| Formula | Symmetry | System | Functional | E_bind (single As interstitial) [eV] | Relaxation volume of one As interstitial [Å^3] | ΔM_tot of the cell on adding one As atom [Bohr magnetons] |
|---|---|---|---|---|---|---|
| Co10GaB3 | Fm-3m, #225 | As in an interstitial position (As_i) | DFT (r2SCAN) | 0.23 | 7.5 | 0.72 |